Computed values

MoSeTe [P$\bar{3}$m1], freestanding sheet, 1 layer / PBE+D3(BJ) / cleavage energy: 0.58 J/m²
Ga2SeS [P3m1], sheet, 3 layers / r2SCAN+D3(BJ) / cleavage energy: 0.27 J/m²
m-gallium telluride, freestanding sheet, 1 layer / PBE+D3(BJ) (remark: doubtful: the k-mesh, or the interpolation on it, may be too coarse) / cleavage energy: 0.45 J/m²
niobium(V) oxide [P2$_{1}$/m], freestanding sheet, 1 layer / PBE+D3(BJ) / cleavage energy: 0.54 J/m²
HfSnS2Se2 [Cm], sheet, 2 layers / LDA / cleavage energy: 0.26 J/m²
NiO$_{8}$ICl [R3], freestanding sheet, 2 layers / r2SCAN+rVV10 / cleavage energy: 0.25 J/m²
2H-gallium(II) sulfide, freestanding sheet, 4 layers / SevenNet-l3i5+D3(BJ) (machine-learned potential) / cleavage energy: 0.30 J/m²
ordered InSe$_{0.5}$S$_{0.5}$ [P$\bar{3}$m1], freestanding sheet, 2 layers / PBE+D3(BJ) / cleavage energy: 0.31 J/m²